Simulation summary

At the r2SCAN+rVV10 level, In2Mg3S6 (R3) (T = 600 K) shows a lattice thermal conductivity along the a axis of 1.9 W/(m K), a lattice thermal conductivity along the b axis of 1.9 W/(m K) and a lattice thermal conductivity along [001] of 2.1 W/(m K).

According to r2SCAN+rVV10 with HSE06 band edges, an Ag monovacancy in Ag2BeSe4Sn (I-42m) (in the growth limit that most favours this defect) has a defect formation energy at the valence band maximum (q = 0) of 0.59 eV and a defect formation energy at the valence band maximum (q = -1) of 0.64 eV.